compound, space group, case, functional, calculated gap between the highest occupied and lowest unoccupied levels [eV]
chalcopyrite zinc tin arsenide, -, "iridium substitutional on tin (IrSn), with 25% iridium", HSE06, 0.000
Ge2Si4Sn, #5, "boron substitutional on silicon (BSi) (site 2 of 8), 1/16 substitution", r2SCAN+rVV10, 0.000